| compound | theory | work of separation [J/m2] | closest atomic contact across the interface [Å] | interface dipole [eV] |
|---|---|---|---|---|
| orthorhombic indium monosulfide (100) on a cubic strontium zirconate (100) substrate | r2SCAN+rVV10 | 0.288 | 3.06 | 0.721 |
| rhombohedral ScAlCO (01$\bar{1}$2) on a rhombohedral TiNb$_3$O$_6$ (11$\bar{2}$0) substrate | r2SCAN+rVV10 | 1.02 | 2.02 | -0.98 |